{"formula": "Ca3MgSi2", "sg": "P21/m", "xc": "r2SCAN+rVV10", "unit-cell volume (Z = 2) [Å³]": 299.6}